{"formula": "Mg₃Ag₁₂Zn", "sg": "#123", "xc": "r²SCAN", "ρλ along the worst axis [×10⁻¹⁶ Ω m²]": 10.6}
{"formula": "SrCa6Rh", "sg": "C2/c", "xc": "r²SCAN", "stiffness matrix element C11 [GPa]": 35.2, "stiffness matrix element C12 [GPa]": 7.0, "stiffness matrix element C13 [GPa]": 9.6, "stiffness matrix element C22 [GPa]": 32.5, "stiffness matrix element C23 [GPa]": 10.4, "stiffness matrix element C33 [GPa]": 30.6}
{"formula": "(010)-oriented Cd₃ZnS₃Te surface", "sg": "#8", "case": "6.2 Å film", "xc": "PBEsol", "calculated VBM–CBM gap [eV]": 1.98}
{"formula": "(010)-oriented CoPdAu₂Sn₄ surface", "sg": "#12", "case": "10.3 Å film", "xc": "HSE06", "calculated VBM–CBM gap [eV]": 0.00}
{"formula": "Cs₂Bi(CO₃)₂", "sg": "#12", "xc": "r²SCAN", "nearest-neighbour C–O distance [Å]": 1.27, "nearest-neighbour Bi–O distance [Å]": 2.43, "nearest-neighbour Cs–O distance [Å]": 3.00}
{"formula": "Ia-3 Lu₂O₃ (100)/Pmc2₁ AlInN₂ (010) [wurtzite (10-10)] stack", "xc": "r²SCAN+rVV10 with HSE06 band edges", "ΔEv (film relative to the substrate) [eV]": -1.09, "ΔEc (film relative to the substrate) [eV]": 2.11}
{"formula": "CeBeH₅", "sg": "#44", "xc": "HSE06", "calculated VBM–CBM gap [eV]": 0.00}
{"formula": "Y₃InN", "sg": "#221", "xc": "r²SCAN", "reflectance at 450 nm [%]": 54, "reflectance at 550 nm [%]": 51, "reflectance at 633 nm [%]": 55, "reflectance at 650 nm [%]": 55}
{"formula": "SbPS₄", "sg": "#2", "case": "Mg_{Sb}, site 2i at 0.14 0.98 0.34, in the growth that favours it most", "xc": "r²SCAN+rVV10 with HSE06 band edges", "remark": "further charges may be stable", "defect formation energy of the +1 charge state for EF at the valence band edge [eV]": 0.64, "defect formation energy of the -1 charge state for EF at the valence band edge [eV]": 1.74}
{"formula": "SrInSn₄", "sg": "#216", "xc": "r²SCAN", "mean Bader charge on strontium atoms [e]": 1.38, "mean Bader charge on indium atoms [e]": 0.07, "mean Bader charge on tin atoms [e]": -0.36}
{"formula": "NaPr2RuO6", "sg": "P21/c", "xc": "r²SCAN", "K0 [GPa]": 123}
{"formula": "Ti4CuZnC2", "sg": "P-6m2", "xc": "r²SCAN", "C 2p PDOS per atom integrated over occupied states": 3.4, "centre of gravity of the occupied C 2p states with respect to the Fermi energy [eV]": -3.45}
{"formula": "C26H26F2O2Ti", "sg": "C2", "xc": "r²SCAN+rVV10", "E above hull [meV atom⁻¹]": 191, "cohesive energy per atom [eV per atom]": 5.05, "density [g/cm3]": 1.47}
{"formula": "SrEuZn₂O₂S₂", "sg": "#156", "xc": "r²SCAN", "PDOS(EF) of strontium 4d orbitals per eV per atom of Sr": 0.003, "PDOS(EF) of europium 5d orbitals per eV per atom of Eu": 0.017, "PDOS(EF) of europium 4f orbitals per eV per atom of Eu": 0.98, "PDOS(EF) of zinc 3d orbitals per eV per atom of Zn": 0.00, "PDOS(EF) of oxygen 2p orbitals per eV per atom of O": 0.008, "PDOS(EF) of sulfur 3p orbitals per eV per atom of S": 0.005}
{"formula": "CuZn₃O(PO₄)₂", "sg": "#12", "xc": "r²SCAN", "CBM effective mass [m₀]": 16.00}
{"formula": "CsNd2Ag3Te5", "sg": "Cmcm", "xc": "r²SCAN+rVV10", "electron density-of-states effective mass [m₀]": 0.63, "effective density of states in the conduction band at 300 K [cm⁻³]": 1.3e+19, "gap to the next-higher conduction band [eV]": 0.00, "hole effective mass [m₀]": 0.39, "density of states effective mass of holes [m₀]": 0.49, "effective density of states for holes at T = 300 K [cm⁻³]": 8.5e+18}
{"formula": "amorphous Ge₃₉Se₅₄Te₇", "xc": "r²SCAN+rVV10", "remark": "a learned potential made the glass", "electronic dielectric constant": 8.10, "relative permittivity εr (static)": 13.3}
{"formula": "NdCrS₃", "sg": "#62", "xc": "r²SCAN", "CBM effective mass [m₀]": 0.52}
{"formula": "Mg₂SeS", "sg": "#166", "xc": "r²SCAN", "average longitudinal optical (LO) phonon energy [meV]": 44}
{"formula": "ZnO", "case": "La diffusing interstitially, charge state +3", "xc": "RPA+ on HSE06's orbitals", "remark": "In r2SCAN a form with the displaced host atom further from the guest, or the host further rearranged, lies up to 0.5 eV below the lowest compact form; this method missed its lab check", "barrier to long-range migration in 3D [eV]": 1.34}
{"formula": "I4/mcm Ta₅Ge₃ (110)/R-3c GaF₃ (01-12) junction", "xc": "r²SCAN+rVV10", "smallest cross-interface atomic separation [Å]": 1.99, "potential step due to the interface dipole [eV]": -1.93}
{"formula": "BaCuBi", "sg": "#194", "case": "CB electrons", "xc": "r²SCAN+SOC", "remark": "The undoped crystal's own electrons and holes change the coefficient by 10 μV/K or more up to 10²⁰ per cm³ at 300 K, up to 10²¹ at 600 K and up to 10²¹ at 900 K, and the second set's often at heavier doping and lower temperature too. Those values hang on the overlap, and on giving electrons and holes the same relaxation time. r2SCAN can close a real gap", "Seebeck coefficient at 300 K and a carrier concentration of 1e+18 cm⁻³ [μV K⁻¹]": -21, "Seebeck coefficient at 300 K and a carrier concentration of 1e+19 cm⁻³ [μV K⁻¹]": -23, "Seebeck coefficient at 300 K and a carrier concentration of 1e+20 cm⁻³ [μV K⁻¹]": -36, "Seebeck coefficient at 300 K and a carrier concentration of 1e+21 cm⁻³ [μV K⁻¹]": -53}
{"formula": "Ag₄InGa", "sg": "#63", "xc": "r²SCAN", "calculated VBM–CBM gap [eV]": 0.00}
{"formula": "Sc3GaO6", "sg": "Cmc21", "case": "electrons", "xc": "r²SCAN+SOC", "Seebeck coefficient at 600 K and a carrier concentration of 1e+18 cm⁻³ [μV K⁻¹]": -835, "Seebeck coefficient at 600 K and a carrier concentration of 1e+19 cm⁻³ [μV K⁻¹]": -636, "Seebeck coefficient at 600 K and a carrier concentration of 1e+20 cm⁻³ [μV K⁻¹]": -438, "Seebeck coefficient at 600 K and a carrier concentration of 1e+21 cm⁻³ [μV K⁻¹]": -239}
{"formula": "(1-10)-oriented Ag₂F₅ surface", "sg": "#2", "case": "terminated by Ag over 2 F", "xc": "r²SCAN", "WF [eV]": 7.80}
{"formula": "RbIrS₂", "sg": "#166", "xc": "RPA@r²SCAN", "formation enthalpy [eV per atom]": -0.89}
{"formula": "O3-NiO₂", "case": "2D sheet, 4 layers", "xc": "MACE-MPA-0+D3(BJ) (machine-learned potential)", "cleavage energy Ecl [J m-2]": 0.36}
{"formula": "Cs₂LiRhCl₆", "sg": "#164", "xc": "r²SCAN+rVV10", "average Bader volume per Cs atom [Å3]": 35.8, "average Bader volume per Li atom [Å3]": 3.4, "average Bader volume per Rh atom [Å3]": 13.2, "average Bader volume per Cl atom [Å3]": 28.7}
{"formula": "YTe₅", "sg": "#63", "xc": "r²SCAN+rVV10", "reflectance at 450 nm [%]": 36, "reflectance at 550 nm [%]": 49, "reflectance at 633 nm [%]": 52, "reflectance at 650 nm [%]": 52}
{"formula": "Hf₂AuSb₃", "sg": "#115", "xc": "r²SCAN", "mean Bader charge on hafnium atoms [e]": 1.57, "mean Bader charge on gold atoms [e]": -0.89, "mean Bader charge on antimony atoms [e]": -0.75}
{"formula": "Y₈GeAs₃Se₄", "sg": "#166", "xc": "r²SCAN", "imaginary part of the dielectric constant due to interband transitions at 0.5 eV": 1.6, "imaginary part of the dielectric constant due to interband transitions at 0.75 eV": 0.57, "imaginary part of the dielectric constant due to interband transitions at 1 eV": 0.68, "imaginary part of the dielectric constant due to interband transitions at 1.25 eV": 0.74, "imaginary part of the dielectric constant due to interband transitions at 1.5 eV": 1.3, "imaginary part of the dielectric constant due to interband transitions at 2 eV": 4.9}
{"formula": "MgZn₃F₈", "sg": "#71", "xc": "SevenNet-l3i5+D3(BJ) (machine-learned potential)", "formation enthalpy [eV per atom]": -2.66}